Computed values

Compound & Space group & Functional & Enthalpy of formation [eV/atom] \\
\hline
NiPtCl6 & R3 & r²SCAN+rVV10 & -0.9 \\
Cs₂Ni₂PdS₄ & Fmmm & r²SCAN+rVV10 & -0.9 \\